Computed values

| compound | space group | method | result |
|---|---|---|---|
| Ni$_2$AuSn | Fm$\bar{3}$m | DFT-PBEsol | lowest optical phonon at the zone centre (negative if imaginary) 135.6 cm⁻¹; mean linear thermal expansion coefficient at 300 K 17.01 10⁻⁶/K; mean Grüneisen parameter at 300 K 3.110; heat capacity at constant pressure at 300 K 102.12 J/(mol K); entropy at 298.15 K 163.92 J/(mol K) |
| La$_2$PtGa | P2$_1$/m | DFT-r2SCAN | energy above hull 54 meV/atom; cohesive energy 5.02 eV/atom; states at Fermi level 0.78 per eV per atom; unenhanced Sommerfeld coefficient 7.36 mJ/(mol K²); density 8.40 g/cm³; formation energy with spin-orbit coupling -0.917 eV/atom |